Nb, (110) surface | r²SCAN (remark: on (110)) | barrier to splitting adsorbed H2O in r2SCAN 0.12 eV | transition-state energy for splitting H2O in r2SCAN -0.479 eV | energy of H2O's fragments side by side in r2SCAN -3.09 eV